First-principles data

According to r2SCAN meta-GGA, WIr3 in Pmmn, #59 has an energy above hull of 28 meV/atom, a cohesive energy of 7.67 eV/atom, a states at Fermi level of 0.53 per eV per atom, an unenhanced Sommerfeld coefficient of 4.96 mJ/(mol K²), a density of 21.8 g/cm³ and a formation energy with spin-orbit coupling of -0.333 eV/atom.
At the r2SCAN meta-GGA level, MgNi2 in Fd-3m, #227 shows an energy above hull of 5 meV/atom, a cohesive energy of 3.83 eV/atom, a states at Fermi level of 0.80 per eV per atom, an unenhanced Sommerfeld coefficient of 5.67 mJ/(mol K²) and a density of 6.14 g/cm³.
At the r2SCAN meta-GGA level, TiNb2Zn6 in P6/mmm, #191 shows an energy above hull of 115 meV/atom, a cohesive energy of 3.07 eV/atom, a states at Fermi level of 0.42 per eV per atom, an unenhanced Sommerfeld coefficient of 9.00 mJ/(mol K²) and a density of 7.63 g/cm³.
At the r2SCAN+rVV10 level, Tl3CrSb3S8 in R-3m shows an energy above hull of 73 meV/atom, a cohesive energy of 3.36 eV/atom, a states at Fermi level of 0.33 per eV per atom, an unenhanced Sommerfeld coefficient of 11.9 mJ/(mol K²), a density of 5.65 g/cm³ and a formation energy with spin-orbit coupling of -0.410 eV/atom.
According to r2SCAN meta-GGA, ZrNbNiP in P2_1/m, #11 has an energy above hull of 54 meV/atom, a cohesive energy of 5.97 eV/atom, a states at Fermi level of 0.78 per eV per atom, an unenhanced Sommerfeld coefficient of 7.36 mJ/(mol K²) and a density of 7.32 g/cm³.
According to r2SCAN meta-GGA, ScNb5Mo6 in Immm, #71 has an energy above hull of 92 meV/atom, a cohesive energy of 5.86 eV/atom, a states at Fermi level of 0.88 per eV per atom, an unenhanced Sommerfeld coefficient of 24.7 mJ/(mol K²) and a density of 8.90 g/cm³.
At the r2SCAN meta-GGA level, RhPt2 in I4/mmm, #139 shows an energy above hull of 0.0 meV/atom, a cohesive energy of 5.63 eV/atom, a states at Fermi level of 1.03 per eV per atom, an unenhanced Sommerfeld coefficient of 7.32 mJ/(mol K²), a density of 18.28 g/cm³ and a formation energy with spin-orbit coupling of -0.027 eV/atom.
At the r2SCAN meta-GGA level, NiPd9Sn2 in P4/mmm, #123 shows an energy above hull of 49 meV/atom, a cohesive energy of 4.31 eV/atom, a states at Fermi level of 0.66 per eV per atom, an unenhanced Sommerfeld coefficient of 18.7 mJ/(mol K²), a density of 11.25 g/cm³ and a formation energy with spin-orbit coupling of -0.296 eV/atom.